Calculated properties

| crystal | space group | method | result |
|---|---|---|---|
| tetragonal BaPd$_4$Sn$_2$ | I4/mcm | r²SCAN | ħω_p 3.90 eV; root-mean-square Fermi velocity 5.14 ×10⁵ m/s; product of electrical resistivity ρ and carrier mean free path λ 18.1 ×10⁻¹⁶ Ω m²; minimum plasma frequency 3.76 eV; ω$_p$,max 4.17 eV; resistivity–mean free path product along the best axis 14.6 ×10⁻¹⁶ Ω m² |
| tetragonal Ta$_3$W$_5$ | P4/mmm | r²SCAN | ħω_p 6.43 eV; root-mean-square Fermi velocity 7.91 ×10⁵ m/s; product of electrical resistivity ρ and carrier mean free path λ 9.92 ×10⁻¹⁶ Ω m²; minimum plasma frequency 5.31 eV; ω$_p$,max 6.92 eV; resistivity–mean free path product along the best axis 8.48 ×10⁻¹⁶ Ω m² |
| tetragonal MgVCu$_4$Al$_2$ | P4/mmm | r²SCAN | ħω_p 3.02 eV; root-mean-square Fermi velocity 3.97 ×10⁵ m/s; product of electrical resistivity ρ and carrier mean free path λ 23.4 ×10⁻¹⁶ Ω m² |
| tetragonal La$_2$CoGa$_{10}$ | I4/mmm | r²SCAN | ħω_p 3.46 eV; root-mean-square Fermi velocity 5.63 ×10⁵ m/s; product of electrical resistivity ρ and carrier mean free path λ 25.3 ×10⁻¹⁶ Ω m²; minimum plasma frequency 2.47 eV; ω$_p$,max 3.86 eV; resistivity–mean free path product along the best axis 21.0 ×10⁻¹⁶ Ω m² |
| Pd5Cu2Zn2 | Cm | r²SCAN | ħω_p 4.94 eV; root-mean-square Fermi velocity 6.56 ×10⁵ m/s; product of electrical resistivity ρ and carrier mean free path λ 13.9 ×10⁻¹⁶ Ω m²; minimum plasma frequency 4.30 eV; ω$_p$,max 5.56 eV; resistivity–mean free path product along the best axis 11.0 ×10⁻¹⁶ Ω m² |
| rhombohedral Sc$_4$Ir$_3$Ag | R$\bar{3}$m | r²SCAN | ħω_p 4.55 eV; root-mean-square Fermi velocity 5.07 ×10⁵ m/s; product of electrical resistivity ρ and carrier mean free path λ 12.6 ×10⁻¹⁶ Ω m²; minimum plasma frequency 4.53 eV; ω$_p$,max 4.59 eV; resistivity–mean free path product along the best axis 12.5 ×10⁻¹⁶ Ω m² |
| Y2RhIr | P4/mmm | r²SCAN | ħω_p 4.64 eV; root-mean-square Fermi velocity 5.83 ×10⁵ m/s; product of electrical resistivity ρ and carrier mean free path λ 14.7 ×10⁻¹⁶ Ω m²; minimum plasma frequency 4.45 eV; ω$_p$,max 4.74 eV; resistivity–mean free path product along the best axis 13.7 ×10⁻¹⁶ Ω m² |
| ZrPdZn | P63/mmc | r²SCAN | ħω_p 4.85 eV; root-mean-square Fermi velocity 4.75 ×10⁵ m/s; product of electrical resistivity ρ and carrier mean free path λ 10.5 ×10⁻¹⁶ Ω m²; minimum plasma frequency 4.38 eV; ω$_p$,max 5.67 eV; resistivity–mean free path product along the best axis 7.93 ×10⁻¹⁶ Ω m² |
| orthorhombic Ta$_2$NbIr | Ama2 | r²SCAN | ħω_p 3.92 eV; root-mean-square Fermi velocity 5.35 ×10⁵ m/s; product of electrical resistivity ρ and carrier mean free path λ 17.6 ×10⁻¹⁶ Ω m²; minimum plasma frequency 3.91 eV; ω$_p$,max 3.92 eV; resistivity–mean free path product along the best axis 17.5 ×10⁻¹⁶ Ω m² |
| orthorhombic Ca$_2$NiIrN$_2$ | Pmmm | r²SCAN | ħω_p 4.96 eV; root-mean-square Fermi velocity 6.21 ×10⁵ m/s; product of electrical resistivity ρ and carrier mean free path λ 13.3 ×10⁻¹⁶ Ω m²; minimum plasma frequency 0.94 eV; ω$_p$,max 6.74 eV; resistivity–mean free path product along the best axis 8.96 ×10⁻¹⁶ Ω m² |
| Sr2Pt3GaGe4 | P-4m2 | r²SCAN | ħω_p 4.95 eV; root-mean-square Fermi velocity 7.23 ×10⁵ m/s; product of electrical resistivity ρ and carrier mean free path λ 15.0 ×10⁻¹⁶ Ω m²; minimum plasma frequency 3.28 eV; ω$_p$,max 5.60 eV; resistivity–mean free path product along the best axis 12.0 ×10⁻¹⁶ Ω m² |
| cubic Fe$_3$Co$_5$ | Im$\bar{3}$m | r²SCAN | ħω_p 7.54 eV; root-mean-square Fermi velocity 6.58 ×10⁵ m/s; product of electrical resistivity ρ and carrier mean free path λ 7.09 ×10⁻¹⁶ Ω m²; spin polarization of the current 61 % |